Simulation summary

[r2SCAN] melilite-type MnSr2Ge2OS6: E_hull = 0.0 meV per atom, cohesive energy (E_coh) = 4.40 eV atom⁻¹, volumetric mass density = 3.43 g/cm^3; vs observed: density 3.45 g/cm³ (tetragonal, X-ray density)
[r²SCAN+rVV10] monoclinic C26H38N6Ni (space group No. 12): N 2p orbital occupancy per atom = 3.4, occupied N 2p band centre relative to the VBM = -4.94 eV, H 1s orbital occupancy per atom = 0.7, occupied H 1s band centre relative to the VBM = -5.59 eV, Ni 3d orbital occupancy per atom = 8.7, occupied Ni 3d band centre relative to the VBM = -1.05 eV
[r2SCAN] monoclinic RhPbTe (space group No. 14), (001) slab: surface energy γ = 0.71 J m⁻²
[r2SCAN] double perovskite TaScSr2O6 (space group No. 14) (remark: without LO-TO splitting): maximum zone-center phonon frequency (no LO-TO splitting) = 832 cm^-1
[r²SCAN+rVV10] orthorhombic HfBaTe3 (space group No. 62): hole effective mass along b = 0.46 m_e, hole effective mass along the a axis = 0.54 m_e, hole effective mass along the c axis = 1.4 m_e
[r2SCAN] orthorhombic In4MnLa (space group No. 51): In 5s orbital occupancy per atom = 1.2, DOS-weighted average of E − EF over occupied In 5s states = -5.53 eV, In 5p orbital occupancy per atom = 2.1, DOS-weighted average of E − EF over occupied In 5p states = -3.00 eV
[r2SCAN] tetragonal YPS4 (space group No. 142), Y 3d core level, reference: yttrium, in space group 194: core-level binding energy referenced to the VBM = 156.82 eV, ΔBE = 1.02 eV, core-level shift in the initial-state approximation = -0.30 eV, final-state screening contribution to the chemical shift = 1.32 eV
[r²SCAN+rVV10] rock-salt LaSb: mean net atomic charge of La from Bader analysis = 1.60 e, mean net atomic charge of Sb from Bader analysis = -1.60 e
[r2SCAN] orthorhombic GaBa2Sb2 (space group No. 36): DOS near EF (about ±0.2 eV) = 0.307 states/eV per atom
[r²SCAN+rVV10] triclinic ErPSe4 (space group No. 2): principal EFG component Vzz at the P site = -1.52 ×10²¹ V/m², electric field gradient asymmetry η at the phosphorus nucleus = 0.41
[r²SCAN+D4] monoclinic Zn2Hg2STe3 (space group No. 8), (010) slab, 8.7 Å thick layer: calculated minimum direct band gap = 1.486 eV
[r²SCAN+rVV10] tetragonal FeMnSe2 (space group No. 115): root-mean-square displacement of manganese along the c axis at 298 K = 0.153 Å, Mn RMS displacement ⊥ c at 298 K = 0.102 Å, root-mean-square displacement of iron along the c axis at 298 K = 0.151 Å, Fe RMS displacement ⊥ c at 298 K = 0.102 Å, root-mean-square displacement of selenium along the c axis at 298 K = 0.125 Å, Se RMS displacement ⊥ c at 298 K = 0.117 Å